Computed values

Crystal  Space group  Case  Functional  Remark  Result
Hf2Ti4NiSb  Pm  biaxially strained by +1.6% in the (100) plane, cell otherwise fixed  PBEsol+DMFT  -  electronic heat capacity coefficient γ 17.856 mJ/(mol K²)
amorphous As13Se41S31Te15  -  -  r2SCAN+rVV10  a learned potential made the glass  vibrational entropy at 300 K 4.96 k_B per atom; zero-point energy 28.8 meV/atom